Ba2Pt2RhAuB4 (space group C222) by vdW-DF3-opt2 -> cell volume V (20 atoms) 354.0 Å³
ordered Sr0.5Ca0.5SnO3 (space group Imm2) by PBE -> cell volume V 273.9 Å³, number of atoms in the cell 20, volume per atom 13.69 Å³
CV2 (space group P-3m1) by r2SCAN -> cell volume V 32.27 Å³, number of formula units Z 1, volume per atom 10.76 Å³
RuTaO4 (space group P2/c) by PBEsol -> cell volume V (12 atoms) 131.5 Å³, volume per atom 10.96 Å³
CsRbAg2S2 (space group P4mm) by PBEsol+D4 -> cell volume V 148.9 Å³, number of formula units Z 1, volume per atom 24.82 Å³
alpha-tungsten trioxide (space group P4/nmm) by HSE06 -> cell volume V 111.1 Å³, number of formula units Z 2
BaPd5Si (space group P4/mmm) by r2SCAN -> cell volume V 125.2 Å³, number of atoms in the cell 7
Ga2SiSe (space group I-42d) by HSE06 -> cell volume V (Z = 4) 370.4 Å³
Ca4PH3I2 (space group R-3m) by r2SCAN -> cell volume V (hexagonal axes) 661.2 Å³, number of atoms in the cell 30
PtI2Br (space group C2/c) by PBEsol (remark: doubtful: it relaxed to a cell whose proportions differ from the given one's by over 8%) -> cell volume V (Z = 8) 985.7 Å³
Mg7In (space group P-6m2) by PET-MAD-S 1.6 (machine-learned potential) -> cell volume V 180.2 Å³, number of atoms in the cell 8
Mo3SiC4 (space group P-43m) by PET-OMat-S (machine-learned potential) -> cell volume V 98.69 Å³, number of formula units Z 1, volume per atom 12.34 Å³
Sc2InAl2N5 (space group Immm) by PBEsol -> cell volume V 209.5 Å³, number of formula units Z 2, volume per atom 10.47 Å³
K2NaSnOF5 (space group I4mm) by PBEsol -> cell volume V (Z = 2) 313.3 Å³
TaTiHf3NbSi4 (space group Pm) by r2SCAN -> cell volume V 166.9 Å³, number of formula units Z 1, volume per atom 16.69 Å³
BaMgPtGe2 (space group I-4m2) by HSE06 -> cell volume V (Z = 2) 220.2 Å³